Simulation summary

At the PBE level, cubic intermetallic Ti2IrGa (space group No. 225) shows a unit cell volume (16 atoms) of 249.4 Å³.
At the r²SCAN level, orthorhombic calcium platinum phosphide (CaPtP) (space group No. 26) shows a conventional cell volume (12 atoms) of 236.8 Å³ and a volume per atom of 19.73 Å³.